DFT results

r2SCAN with HSE06 band edges predicts that a P vacancy (V_P) in CuAl3P2Se2 (P-4m2) (remark: further charges may be stable) has a transition level above valence band (+1/-1) of 1.01 eV and a transition level below conduction band (+1/-1) of 0.90 eV.
HSE06 hybrid DFT gives the H-Mg pair (H_i–Mg_Si) in α-quartz SiO2 (remark: the host may rearrange around Mg_Si–H_i(+2); the host may rearrange around Mg_Si–H_i(+1)) a transition level above valence band (+2/+1) of 0.40 eV and a transition level below conduction band (+2/+1) of 7.39 eV.
PBE0 gives the O-Nb pair (O_i–Nb_Zr) in baddeleyite (ZrO2) (remark: Nb_Zr–O_i(-3) is lower with its parts further apart; the host may rearrange around Nb_Zr–O_i(-3)) a transition level above valence band (-2/-3) of 5.38 eV.
HSE06 hybrid DFT predicts that a N-on-Se substitution (N_Se) in HfSe3 (P21/m) (at (0.61, 0.25, 0.83) on a 2e lattice site) has a transition level above valence band (+1/0) of 0.01 eV, a transition level below conduction band (+1/0) of 0.94 eV, a transition level above valence band (0/-1) of 0.45 eV and a transition level below conduction band (0/-1) of 0.50 eV.
r2SCAN+rVV10 with HSE06 band edges gives a N-on-S substitution (N_S) in r-BS a transition level above valence band (0/-1) of 0.93 eV and a transition level below conduction band (0/-1) of 2.03 eV.
r2SCAN meta-GGA gives Ca on Ga's site next to Sc on Ga's site in wurtzite GaN (P63mc) a transition level above valence band (+1/0) of -0.19 eV and a transition level above valence band (0/-1) of 0.14 eV.
r2SCAN with HSE06 band edges predicts that a Eu-on-Cd substitution (Eu_Cd) in chalcopyrite CdSiAs2 has a transition level above valence band (+1/0) of 0.36 eV and a transition level below conduction band (+1/0) of 1.07 eV.
HSE06 hybrid DFT gives a Cl interstitial (Cl_i) in amorphous Zr2Al2O7 (⟨…⟩ over sites) (remark: this method failed its lab check; a learned potential made the glass) a transition level above valence band (+1/0) of 2.06 eV, a transition level below conduction band (+1/0) of 3.21 eV, a transition level above valence band (0/-1) of 1.14 eV, a transition level below conduction band (0/-1) of 4.13 eV, a transition level above valence band (+1/-1) of 1.60 eV and a transition level below conduction band (+1/-1) of 3.67 eV.
DD-RSH-CAM gives Si on Al's site in YAlO3 (Pnma) a transition level above valence band (+1/-3) of 7.44 eV and a transition level below conduction band (+1/-3) of 1.50 eV.
DD-RSH-CAM gives a Se-on-P substitution (Se_P) in LaSi2P6 (Cmc21) (Wyck. 8b, frac. coords. 0.21 0.12 0.04) a transition level above valence band (+1/-1) of 1.23 eV and a transition level below conduction band (+1/-1) of 0.20 eV.
HSE06 hybrid DFT gives a S vacancy (V_S) in PtS2 (R-3m) a transition level above valence band (+1/0) of 0.35 eV, a transition level below conduction band (+1/0) of 1.41 eV, a transition level above valence band (0/-1) of 1.26 eV, a transition level below conduction band (0/-1) of 0.50 eV, a transition level above valence band (-1/-2) of 1.70 eV and a transition level below conduction band (-1/-2) of 0.06 eV.
HSE06 hybrid DFT predicts that Si on P's site in RhSbP (P21/c) has a transition level above valence band (0/-1) of 0.00 eV and a transition level below conduction band (0/-1) of 0.73 eV.